First-principles data

* L12 Fe₃Ga: HSE03 net magnetic moment μ 2.0 Bohr magnetons per atom
* Ni2Se3 (space group P63/mmc): r2SCAN+rVV10 (remark: the magnetic order is undecided) net magnetic moment μ 0.0 Bohr magnetons per atom
* LiCoF4 (space group Cmmm): HSE06 hybrid DFT (remark: not the ground state) net magnetic moment μ 0.0 Bohr magnetons per atom
* G-phase Ni₁₆Si₇Ti₆: DFT (PBEsol) net magnetic moment μ 0.0 Bohr magnetons per atom
* monoclinic BiInS₂ (space group P2₁/m): r2SCAN meta-GGA net magnetic moment μ 0.0 Bohr magnetons per atom
* monoclinic AlGa₂La₂ (space group C2/m): r2SCAN meta-GGA net magnetic moment μ 0.0 Bohr magnetons per atom
* monoclinic CuGe₃NiO₈ (space group Cm): revPBE0 net magnetic moment μ 0.2 Bohr magnetons per atom
* tetragonal Al₂Co₄NbTa (space group P4/mmm): DFT-LDA net magnetic moment μ 0.4 Bohr magnetons per atom